{"formula": "CdLa2Si", "sg": "Fm-3m, No. 225", "xc": "MS0", "conventional cell volume (16 atoms) [Å³]": 435.8}
{"formula": "Ga5InPd4", "sg": "Cm, No. 8", "xc": "SOGGA", "conventional cell volume (20 atoms) [Å³]": 328.2, "volume per atom [Å³]": 16.41}
{"formula": "V4Ca3O13", "sg": "C2/c, No. 15", "xc": "r2SCAN meta-GGA", "conventional cell volume [Å³]": 1198, "number of atoms in the cell": 80, "volume per atom [Å³]": 14.97}
{"formula": "NiPt6Fe5", "sg": "Cmmm, No. 65", "xc": "EAM (force field)", "conventional cell volume [Å³]": 307.2, "number of formula units Z": 2}
{"formula": "Cr2CuS3Cl", "sg": "R-3m, No. 166", "xc": "GGA-PBE", "conventional cell volume (hexagonal axes, Z = 6) [Å³]": 754.3, "volume per atom [Å³]": 17.96}
{"formula": "AlCo4Mn2Ge", "sg": "R-3m, No. 166", "xc": "GGA-PBEsol", "conventional cell volume (hexagonal axes) [Å³]": 268.9, "number of formula units Z": 3, "volume per atom [Å³]": 11.20}
{"formula": "Ga2BaSb", "sg": "P4mm, No. 99", "xc": "HISS", "conventional cell volume (Z = 1) [Å³]": 120.1}
{"formula": "SnWTe4", "sg": "Imma, No. 74", "xc": "GGA-PBEsol", "conventional cell volume [Å³]": 738.8, "number of atoms in the cell": 24}
{"formula": "MgInO(BO3)", "sg": "Pnma", "xc": "r2SCAN meta-GGA", "conventional cell volume (Z = 4) [Å³]": 297.9, "volume per atom [Å³]": 10.64}
{"formula": "AcFeHfO5", "sg": "C2/c", "xc": "r²SCAN+U", "conventional cell volume [Å³]": 467.8, "number of formula units Z": 4, "volume per atom [Å³]": 14.62}
{"formula": "Be3Ti7N9", "sg": "R3m", "xc": "r2SCAN meta-GGA", "conventional cell volume (hexagonal axes, Z = 3) [Å³]": 502.2}
{"formula": "WC2SiO8", "sg": "P3, No. 143", "xc": "rev-vdW-DF2", "conventional cell volume (Z = 1) [Å³]": 219.7}
{"formula": "SnBa2As2", "sg": "Cmc2_1, No. 36", "xc": "PET-MAD-S 1.6 (machine-learned potential)", "conventional cell volume (Z = 4) [Å³]": 666.0}
{"formula": "Cd2Gd2NiPtGe4", "sg": "C222", "xc": "SevenNet-l3i5 (machine-learned potential)", "conventional cell volume [Å³]": 393.1, "number of atoms in the cell": 20}
{"formula": "Ir2Ti3Si3", "sg": "P-62m, No. 189", "xc": "GGA-PBEsol", "conventional cell volume [Å³]": 119.7, "number of formula units Z": 1, "volume per atom [Å³]": 14.97}
{"formula": "Ni2SbTe2", "sg": "P63/mmc", "xc": "r²SCAN+rVV10", "conventional cell volume (Z = 2) [Å³]": 208.3}